DFT results

* La<sub>2</sub>Co<sub>9</sub>Al (Cmmm): r2SCAN mean Bader effective charge Q<sub>B</sub> of La 1.38 e, mean Bader effective charge Q<sub>B</sub> of Co -0.39 e, mean Bader effective charge Q<sub>B</sub> of Al 0.79 e